{"formula": "tetragonal Ba₃Ge₂Si₂Te", "sg": "No. 121", "xc": "r2SCAN+rVV10", "cell volume [Å³]": 1050, "number of formula units Z": 4}
{"formula": "LiCa2AgP2", "sg": "P-6m2", "xc": "SevenNet-0 (machine-learned potential)", "cell volume V [Å³]": 121.9, "number of atoms in the cell": 6}
{"formula": "PdNiGe2", "sg": "Pmn21", "xc": "DFT (PBEsol)", "volume of the conventional unit cell (8 atoms) [Å³]": 116.5}
{"formula": "Heusler TiCu₂Al", "xc": "EAM (force field)", "volume of the unit cell (16 atoms) [Å³]": 232.1, "volume per atom [Å³]": 14.50}
{"formula": "orthorhombic Ba₂SrTi₃O₉", "sg": "No. 65", "xc": "DFT (PBEsol)", "unit cell volume (30 atoms) [Å³]": 369.9}
{"formula": "molybdic anhydride-II", "xc": "r2SCAN+rVV10", "unit cell volume (Z = 2) [Å³]": 98.80}
{"formula": "gamma-Zn₃P₂O₈", "sg": "No. 14", "xc": "DFT (PBEsol)", "conventional cell volume (26 atoms) [Å³]": 320.7}
{"formula": "rhombohedral gallium monosulfide (GaS)", "sg": "No. 166", "xc": "rev-vdW-DF2", "unit cell volume (hexagonal axes) [Å³]": 264.1, "number of formula units Z": 6, "volume per atom [Å³]": 22.01}
{"formula": "orthorhombic Ra₂Fe₄AsP₃", "sg": "No. 38", "xc": "r2SCAN meta-GGA", "unit cell volume [Å³]": 378.7, "number of formula units Z": 2, "volume per atom [Å³]": 18.94}
{"formula": "IrPd8", "sg": "I4/mmm", "xc": "r2SCAN meta-GGA", "volume of the conventional unit cell [Å³]": 267.7, "number of formula units Z": 2}
{"formula": "Zr6NbAu", "sg": "I4/mmm", "xc": "r2SCAN meta-GGA", "cell volume (16 atoms) [Å³]": 343.4, "volume per atom [Å³]": 21.46}
{"formula": "LiUNpSe4", "sg": "Imma", "xc": "r2SCAN+rVV10", "unit cell volume [Å³]": 817.0, "number of formula units Z": 4, "volume per atom [Å³]": 29.18}
{"formula": "orthorhombic HfSnS₄", "sg": "No. 74", "xc": "DFT (PBEsol)", "volume of the unit cell (24 atoms) [Å³]": 544.9}
{"formula": "hexagonal ThFeCo₄", "sg": "No. 187", "xc": "r2SCAN meta-GGA", "conventional cell volume (6 atoms) [Å³]": 86.64}
{"formula": "tetragonal YAg₄Zn₂", "sg": "No. 139", "xc": "r2SCAN meta-GGA", "cell volume V (Z = 2) [Å³]": 253.1, "volume per atom [Å³]": 18.08}
{"formula": "cubic Rb₂ZrBr₆", "sg": "No. 225", "xc": "DFT (PBEsol)", "unit cell volume (36 atoms) [Å³]": 1196}